Simulation summary

Formula, Symmetry, Functional, Result
fluorite CdF2, -, r²SCANh, volume of the conventional unit cell 155.4 Å³; number of atoms in the cell 12
ZrSnS4, "P2/m, #10", r²SCAN+rVV10, volume of the conventional unit cell 138.8 Å³; number of atoms in the cell 6
MoSiC2, "P63mc, #186", PBEsol, volume of the conventional unit cell (Z = 2) 91.90 Å³
ordered W0.4Mo0.6N, "P-6m2, #187", PET-OMat-S (machine-learned potential), volume of the conventional unit cell 102.5 Å³; number of atoms in the cell 10
ordered Mg0.5Zn0.5Te, "P-4m2, #115", PET-OMat-S (machine-learned potential), volume of the conventional unit cell 128.2 Å³; number of atoms in the cell 4; volume per atom 32.05 Å³
Ir12Co2Ru, "I4/m, #87", PBEsol, volume of the conventional unit cell (Z = 2) 407.0 Å³
ReSTe, "F-43m, #216", r2SCAN, volume of the conventional unit cell 1041 Å³; number of formula units Z 16
ZnPb2SnSe2S2, "P21/m, #11", PET-OMat-S (machine-learned potential), volume of the conventional unit cell (Z = 2) 448.7 Å³
ordered Ba0.5Sr0.5Pb2Te3, "C2/m, #12", r²SCAN+rVV10+SOC, volume of the conventional unit cell 868.9 Å³; number of atoms in the cell 24
CaIr4CdB4, "F222, #22", r2SCAN, volume of the conventional unit cell (40 atoms) 573.2 Å³; volume per atom 14.33 Å³
TiBiSc2O6, "R3, #146", SevenNet-l3i5 (machine-learned potential), "volume of the conventional unit cell (hexagonal axes, Z = 3) 377.5 Å³; volume per atom 12.58 Å³"
CdO, "Cmc21, #36", PBEsol, volume of the conventional unit cell (8 atoms) 130.3 Å³
PbAt2, "P63mc, #186", rev-vdW-DF2, volume of the conventional unit cell (Z = 2) 268.0 Å³; volume per atom 44.66 Å³
MoF6, P-31m, r²SCAN+D3(BJ), volume of the conventional unit cell 95.28 Å³; number of formula units Z 1
Pb4CdTe3Se2, C2/m, r2SCAN, volume of the conventional unit cell (20 atoms) 630.7 Å³
NbAsO4, "Pna21, #33", r2SCAN, volume of the conventional unit cell (24 atoms) 321.8 Å³; volume per atom 13.41 Å³
BaAg2Se2, "P-3m1, #164", r2SCAN, volume of the conventional unit cell (Z = 1) 133.7 Å³
TaIr7, Fm-3m, PBEsol, volume of the conventional unit cell (32 atoms) 459.3 Å³; volume per atom 14.35 Å³
perovskite DyFeO3, -, BLYP, volume of the conventional unit cell (20 atoms) 236.2 Å³
CsBaP, "P4/nmm, #129", r²SCAN+rVV10, volume of the conventional unit cell 250.1 Å³; number of formula units Z 2; volume per atom 41.68 Å³
Ta3W5ReRu, "P4mm, #99", r2SCAN, volume of the conventional unit cell (Z = 1) 161.1 Å³
In8As3Sb5, "R3m, #160", r2SCAN, volume of the conventional unit cell (hexagonal axes) 1569 Å³; number of formula units Z 3; volume per atom 32.68 Å³
NaCdNi2F7, Imma, PBE+U, volume of the conventional unit cell 557.9 Å³; number of atoms in the cell 44; volume per atom 12.68 Å³
Ge2BiInTe5, Cm, SG4, volume of the conventional unit cell 531.3 Å³; number of formula units Z 2; volume per atom 29.52 Å³